Calculated properties

We ran DFT-HSE06 on NaPbCrF6 (P-31c) and found that its calculated minimum direct band gap is 5.31 eV and its calculated electronic band gap E_g with SOC included is 5.00 eV.